Calculated properties

When Li2MnAlS4 in P2/m is calculated with HSE06, the calculated electronic band gap is 0.7 eV.
When tetragonal Ni$_{4}$AuAl$_{5}$ in P4/mmm, tetragonal is calculated with r²SCAN, the modulus of elasticity in shear is 69.2 GPa, the Young's modulus is 183 GPa, the Poisson ratio (ν) is 0.32, the calculated density is 7.47 g/cm3, the bulk modulus B is 169 GPa and the elastic anisotropy index Aᵁ is 1.2.
When the (113) surface of tetragonal TaCo$_{4}$Be$_{3}$ in P4/mmm, tetragonal (NM calculation) is calculated with r²SCAN, the E$_{vac}$ − E$_{F}$ is 4.6 eV.
When monoclinic Sr$_{2}$PtGaN in P2$_{1}$/m, monoclinic is calculated with r²SCAN, the size of the N NMR quadrupolar coupling C$_{Q}$ is 1.08 MHz and the highest ν$_{NQR}$(N) is 0.866 MHz.